DFT results

r2SCAN+rVV10 predicts that a B1 HoS(100)/oP10-CrB4(101) stack has a work of interfacial separation of 2.37 J/m2, a minimum distance across the interface d_min of 2.63 Å and a Φ(film) − Φ(substrate) of -2.94 eV.